First-principles data

perovskite LaRhO3; optB86b-vdW; unit cell volume: 250.4 Å³; number of atoms in the cell: 20